{"formula": "C15H9NO3", "sg": "P-1", "xc": "r²SCAN+rVV10", "electron occupation of the 2p subshell per nitrogen atom": 3.0, "band center ε_2p − E_VBM of occupied N states [eV]": -6.41}
{"formula": "orthorhombic Si₂(CN₂)N₂", "sg": "Aea2, No. 41", "case": "interstitial Ti atom", "xc": "HSE06", "triple donor level (+3/+2) above Ev [eV]": 0.53, "triple donor level (+3/+2) below Ec [eV]": 5.26, "double donor level (+2/+1) above Ev [eV]": 2.22, "double donor level (+2/+1) below Ec [eV]": 3.57, "donor level (+1/0) above Ev [eV]": 2.86, "donor level (+1/0) below Ec [eV]": 2.94}
{"formula": "ramsdellite MnO₂", "sg": "Pnma, No. 62", "xc": "r²SCAN+U shifted to the HSE06 gap", "refractive index extrapolated to infinite wavelength": 2.58, "high-frequency dielectric constant ε∞": 6.64, "index of refraction n for 589 nm light": 2.75, "double refraction at long wavelengths": 0.293, "589 nm birefringence": 0.323, "Abbe number": 12, "experiment": "MnO2 (pyrolusite, P42/mnm): refractive index = 2.4 (at 589 nm)"}
{"formula": "monoclinic TlAlTe₂", "sg": "C2/m, No. 12", "xc": "r²SCAN+rVV10 shifted to the HSE06 gap", "calculated E_onset − Eg [eV]": 0.76, "energy at which direct absorption first reaches 10 per micrometre [eV]": 2.46, "linear absorption coefficient (direct transitions, 589 nm) [per μm]": 1.3, "ideal solar cell efficiency for a 0.5 μm thick absorber with direct absorption only [%]": 17.1}